Calculated properties

Formula	Space group	Theory	Result
La<sub>3</sub>Ga<sub>2</sub>Ge<sub>4</sub>	C2/m, monoclinic	DFT (r2SCAN)	energy above the convex hull 31 meV/atom; cohesive energy per atom 4.46 eV/atom; DOS at E<sub>F</sub> 0.38 per eV per atom; γ<sub>bare</sub> 8.01 mJ/(mol K²); density 6.55 g cm⁻³
Ni<sub>2</sub>VTe<sub>3</sub>	P2<sub>1</sub>/m, monoclinic	r²SCAN+rVV10	energy above the convex hull 1 meV/atom; cohesive energy per atom 4.06 eV/atom; DOS at E<sub>F</sub> 0.41 per eV per atom; γ<sub>bare</sub> 5.82 mJ/(mol K²); density 6.95 g cm⁻³; SOC-corrected formation energy -0.342 eV/atom
La2Ir2Al	C2/c	DFT (r2SCAN)	energy above the convex hull 0.0 meV/atom; cohesive energy per atom 6.02 eV/atom; DOS at E<sub>F</sub> 0.42 per eV per atom; γ<sub>bare</sub> 5.00 mJ/(mol K²); density 10.23 g cm⁻³; SOC-corrected formation energy -0.865 eV/atom
ScRhCuSn	F-43m, cubic	DFT (r2SCAN)	energy above the convex hull 103 meV/atom; cohesive energy per atom 4.77 eV/atom; DOS at E<sub>F</sub> 0.48 per eV per atom; γ<sub>bare</sub> 4.48 mJ/(mol K²); density 8.36 g cm⁻³; SOC-corrected formation energy -0.607 eV/atom